r2SCAN+rVV10 predicts that tetragonal InSi2Sb in #92 has a unit cell volume of 427.0 Å³ and a number of atoms in the cell of 16. PET-MAD-S 1.6 (machine-learned potential) gives monoclinic PdAuCu3 in #15 a unit cell volume (Z = 4) of 269.1 Å³ and a volume per atom of 13.46 Å³. PET-OMAD-S (machine-learned potential) gives trigonal RbMgInCl6 in #149 a unit cell volume (Z = 1) of 268.1 Å³. r2SCAN meta-GGA predicts that tetragonal BaCoAl4Si2 in #123 has a unit cell volume (8 atoms) of 146.5 Å³. r2SCAN+U predicts that monoclinic Sr2CoRuO6 in #12 has a unit cell volume of 239.4 Å³ and a number of atoms in the cell of 20. r2SCAN meta-GGA predicts that hexagonal TmPtP in #187 has a unit cell volume (Z = 1) of 55.05 Å³. MACE-MPA-0 (machine-learned potential) gives tetragonal VCo3Ga4 in #123 a unit cell volume (Z = 1) of 100.4 Å³. MACE-MPA-0 (machine-learned potential) gives 4H-Ge a unit cell volume (8 atoms) of 188.0 Å³. r2SCAN meta-GGA predicts that orthorhombic CeNiC2 in #38 has a unit cell volume of 105.4 Å³ and a number of formula units Z of 2. DFT (PBEsol) predicts that monoclinic Cu2P2O7 in #12 has a unit cell volume (Z = 2) of 311.5 Å³. r2SCAN+rVV10 gives BaCeNiSe4 in P21/m a unit cell volume of 364.6 Å³, a number of atoms in the cell of 14 and a volume per atom of 26.04 Å³. DFT (PBEsol) gives TiPtZnIn in F-43m a unit cell volume of 259.4 Å³, a number of formula units Z of 4 and a volume per atom of 16.21 Å³. PBE0 gives cubic perovskite RbHgF3 a unit cell volume (Z = 1) of 94.95 Å³. r2SCAN meta-GGA gives trigonal Lu2S2Te in #164 a unit cell volume (Z = 1) of 126.2 Å³. r2SCAN+rVV10 gives monoclinic Nb3S4 in #12 a unit cell volume (14 atoms) of 249.1 Å³. DFT (PBEsol) gives orthorhombic HgSiS in #31 a unit cell volume of 123.0 Å³ and a number of atoms in the cell of 6. HSE06 hybrid DFT predicts that Cu2B2SSe3 in P1 has a unit cell volume of 259.3 Å³ and a number of formula units Z of 2. DFT-LDA gives tetragonal BaAuIn2Ge in #107 a unit cell volume of 243.3 Å³, a number of formula units Z of 2 and a volume per atom of 24.33 Å³. r2SCAN meta-GGA predicts that monoclinic YPd3N2I2 in #9 has a unit cell volume of 724.3 Å³ and a number of atoms in the cell of 32. DFT-LDA predicts that tetragonal Ta3B2 in #127 has a unit cell volume of 121.1 Å³ and a number of formula units Z of 2. r2SCAN meta-GGA gives orthorhombic La5In2Ge in #55 a unit cell volume of 508.6 Å³ and a number of formula units Z of 2. r2SCAN meta-GGA predicts that monoclinic Na3Ag2SbO6 in #12 has a unit cell volume (Z = 2) of 301.7 Å³ and a volume per atom of 12.57 Å³. DFT (PBEsol) predicts that V3Te in Pm-3n has a unit cell volume of 114.0 Å³ and a number of formula units Z of 2. SevenNet-l3i5 (machine-learned potential) predicts that tetragonal BaCdBiF in #129 has a unit cell volume (8 atoms) of 222.4 Å³. r2SCANh predicts that triclinic Cu16In7Al8AsSe16S16 in #1 has a unit cell volume (Z = 1) of 1363 Å³ and a volume per atom of 21.29 Å³. PET-OMat-S+D3(BJ) (machine-learned potential) gives monoclinic TiS2Br2 in #12 a unit cell volume (Z = 4) of 462.6 Å³. DFT (PBEsol) gives trigonal Na2SnF6 in #162 a unit cell volume of 123.9 Å³, a number of atoms in the cell of 9 and a volume per atom of 13.77 Å³. DFT-LDA gives RuNi in P-3m1 a unit cell volume (Z = 2) of 47.21 Å³. DFT-LDA predicts that Cr3Si-type Mo3Al has a unit cell volume of 116.6 Å³ and a number of formula units Z of 2. r2SCAN+D3(BJ) gives LiAg3Br4 in Pm-3m a unit cell volume (8 atoms) of 185.1 Å³. HSE06+D3 gives monoclinic BiS2 in #12 a unit cell volume of 330.9 Å³ and a number of formula units Z of 4. MEAM (force field) predicts that tetragonal MnFe3Ni12 in #123 has a unit cell volume of 179.9 Å³ and a number of atoms in the cell of 16.